DFT results

Formula  Space group  Functional  Remark  Mixing energy relative to Na2GeBr4 and Na2GeCl4 in the Cmmm structure [meV per atom]
Na2GeBrCl3  Amm2  r²SCAN  doubtful: the cell and its end members may not have kept one structure  -5.862